DFT results

HSE06, on the structure from r²SCAN+U, of the electrons alone, at long wavelengths predicts that monoclinic O4 Ta1 Ti1 in Pc has a refractive index in HSE06 of 2.338 and a birefringence in HSE06 of 0.096.